Simulation summary

crystal; symmetry; system; method; remark; result
Rb4BrCl3; Cmmm; -; r2SCAN+rVV10; -; "hole mass (along c) 2.0 m_e; hole mass (along a) 15 m_e"
VCo3Zn2; #123; -; HSEsol; -; lowest optical phonon at the zone centre (negative if imaginary) 139.0 cm⁻¹
InVF6; #225; -; r2SCAN+U; -; electron effective mass 34.00 electron masses
Zr6Co23; Fm-3m; -; DFT-r2SCAN; -; "field gradient Vzz (Zr) 5.70 ×10²¹ V/m²; field gradient's asymmetry (Zr) 0.00; quadrupole coupling size (Zr) 24.2 MHz; highest NQR line (Zr) 7.27 MHz"
TiNb4C4; I4/m; -; DFT-r2SCAN; -; "elastic constant (C11) 427 GPa; elastic constant (C12) 117 GPa; elastic constant (C13) 124 GPa; elastic constant (C33) 519 GPa; elastic constant (C44) 132 GPa; elastic constant (C66) 170 GPa"
BaSrGeO4; P21/m; -; DFT-r2SCAN; -; "shear modulus 20.8 GPa; Young's modulus 55.8 GPa; Poisson ratio 0.34; density 5.05 g/cm³; hydrostatic bulk modulus 53.6 GPa; universal anisotropy index 3.6"
ScRuB4; Pbam; -; DFT-r2SCAN; -; "mean Bader charge (Sc) 1.72 e; mean Bader charge (Ru) 0.01 e; mean Bader charge (B) -0.43 e"
CuRuF6; #2; at a temperature of 600 K; DFT-r2SCAN; -; "lattice thermal conductivity (a) 2.9 W/(m K); lattice thermal conductivity (b) 2.2 W/(m K); lattice thermal conductivity (c) 3.9 W/(m K)"
Ag(111) coating on ZnTiO3(10−14) (ilmenite structure); -; -; r2SCAN+rVV10; -; spacing 1.78 Å
Sr2CaAu2; #127; -; DFT-r2SCAN; -; "plasma frequency 2.95 eV; rms Fermi velocity 3.78 ×10⁵ m/s; resistivity times mean free path 23.1 ×10⁻¹⁶ Ω m²"
BiTeO4; #9; -; DFT-r2SCAN; -; "elastic constant (C44) 43.7 GPa; elastic constant (C55) 49.8 GPa; elastic constant (C66) 44.1 GPa; elastic constant (C15) -0.4 GPa; elastic constant (C25) -1.6 GPa; elastic constant (C35) 11.6 GPa"
K2S2 (potassium disulfide); #194; -; DFT-HSE06; -; calculated band gap 2.7 eV
RbCoInF6; #15; -; r2SCAN+U shifted to the HSE06 gap; -; "onset of direct absorption at 1 per μm 5.25 eV; calculated onset above band gap 1.63 eV; onset of direct absorption at 10 per μm 7.00 eV; direct absorption at 589 nm 0.00 per μm; efficiency of an ideal solar cell 0.5 μm thick by direct absorption 0.0 %"
P-31m PbSb2O6(10-11) on P63mc CdS(10-10); -; -; r2SCAN+rVV10; -; "work of separation 0.651 J/m²; shortest distance across 1.64 Å; interface dipole 0.195 eV"
CaPdO3; #74; -; DFT-r2SCAN; -; volume 12 Å³ per atom
CrSbS3; P21/m; -; r2SCAN+rVV10; -; "hole mass (at 15° from [10−1]) 0.82 m_e; hole mass (at 3° from [101]) 0.90 m_e; hole mass (along b) 1.0 m_e"
La2ZnSi; #26; -; r2SCAN+SOC; -; formation energy -0.6 eV per atom
HgTe0.114S0.886; F-43m; random alloy; DFT-HSE06; -; "calculated band gap with spin-orbit coupling 0.21 eV; calculated gap bowing 0.60 eV; bowing with spin-orbit coupling 0.14 eV"
In12Ga6Ge; #148; -; DFT-r2SCAN; -; "electrons per atom (filled shells, In 5s) 1.2; band centre from the Fermi level (filled shells, In 5s) -4.72 eV; electrons per atom (filled shells, In 5p) 1.7; band centre from the Fermi level (filled shells, In 5p) -3.49 eV; electrons per atom (filled shells, Ga 4s) 1.2; band centre from the Fermi level (filled shells, Ga 4s) -5.54 eV"
SrRh6SiAs3; #187; -; DFT-r2SCAN; -; "reflectance (450 nm) 54 %; reflectance (550 nm) 51 %; reflectance (633 nm) 53 %; reflectance (650 nm) 54 %"
LaSe2; P21/c; -; r2SCAN+rVV10; -; formation energy -2.0 eV per atom
La5MgIn6; #71; -; DFT-r2SCAN; -; "permittivity at 633 nm (ε1) -3.5; permittivity at 633 nm (ε2) 27"
Pt2Ag2Au3; #12; -; DFT-r2SCAN; -; volume 17 Å³ per atom
Y2Pt; #62; -; DFT-r2SCAN; -; bulk modulus 74 GPa
AsSAt; #14; -; r2SCAN+rVV10; -; "mean Bader basin volume (As) 20.9 Å³; mean Bader basin volume (S) 26.4 Å³; mean Bader basin volume (At) 43.5 Å³"
YTi2Pd8; C2/m; -; DFT-r2SCAN; -; mean interband ε2 from 800 to 2500 nm 36
Co4Ni15Pt; P4/mmm; -; DFT-r2SCAN; -; magnetic moment 1.0 μB per atom
Ag5Au2Ga2; #12; -; DFT-r2SCAN; -; "field gradient Vzz (Ga) 2.00 ×10²¹ V/m²; field gradient's asymmetry (Ga) 0.87; quadrupole coupling size (Ga) 8.25 MHz; highest NQR line (Ga) 4.62 MHz"
Nb5Se4(110)/NiSi(001); -; -; r2SCAN+rVV10; -; "work of separation 1.48 J/m²; shortest distance across 2.46 Å; contact potential -0.376 eV"
BaTiF6(01-12)/cubic CdS(110); -; -; r2SCAN+rVV10; -; "work of separation 0.36 J/m²; shortest distance across 2.30 Å; interface dipole -0.41 eV"
podlesnoite (BaCa2(CO3)2F2); -; O monovacancy, 16h site at (0.2, 0.16, 0.13); r2SCAN with HSE06 band edges; further charges may be stable; "zero phonon line (electron capture at charge +1) 4.15 eV; relaxation energy (electron capture at charge +1) 1.91 eV; mean phonon energy (electron capture at charge +1) 105 meV; lower bound on the Huang Rhys factor (electron capture at charge +1) 18.1; classical barrier to nonradiative capture (electron capture at charge +1) 0.65 eV; emission peak if radiative (electron capture at charge +1) 2.24 eV"
La2IrZn16; #160; -; DFT-r2SCAN; -; "plasma frequency 3.00 eV; rms Fermi velocity 3.58 ×10⁵ m/s; resistivity times mean free path 21.8 ×10⁻¹⁶ Ω m²; lowest plasma frequency 2.94 eV; highest plasma frequency 3.11 eV; resistivity times mean free path along best axis 20.7 ×10⁻¹⁶ Ω m²"